Simulation summary

We ran r²SCAN+U on Ra2NdFeO5 (Ima2, #46) (remark: the crystal is unstable) and found that its O2 release energy is 6.71 eV per molecule. When double perovskite Ba2ScTaO6 (Fm-3m, #225) is calculated with r²SCAN, the O2 release energy is 11.15 eV per molecule and the first-stage gravimetric O2 release capacity is 7.4 %. We ran r²SCAN on Cs2K3TlO4 (P21/m, #11) (remark: the crystal is unstable) and found that its O2 release energy is 3.26 eV per molecule. We ran r²SCAN on SrLaNiO4 (Cmmm, #65) and found that its O2 release energy is 3.84 eV per molecule and its first-stage gravimetric O2 release capacity is 1.6 %.